DFT results

We ran r²SCAN+rVV10 with HSE06 band edges on a ZnS(10$\bar{1}$0) (P6$_3$mc) [4H polytype]/KMgH$_3$(100) (Pm$\bar{3}$m) junction and found that its valence offset (film less substrate) is -0.23 eV and its conduction offset (film less substrate) is -0.40 eV.
When rhombohedral ordered In$_{0.25}$Ga$_{0.75}$Se [R3m] is calculated with rev-vdW-DF2, the theoretical band gap is 0.33 eV.
When monoclinic Zr$_4$Pt$_2$In$_5$ [P2/m] is calculated with r2SCAN, the elastic constant (C11) is 169 GPa, the elastic constant (C12) is 55.4 GPa, the elastic constant (C13) is 73.0 GPa, the elastic constant (C22) is 119 GPa, the elastic constant (C23) is 95.0 GPa and the elastic constant (C33) is 192 GPa.
We ran r²SCAN+rVV10 on monoclinic AgCdGaTe$_3$ [Cm] and found that its density is 5.88 g/cm³, its energy above competing phases is 22 meV/atom and its cohesive energy is 2.86 eV/atom.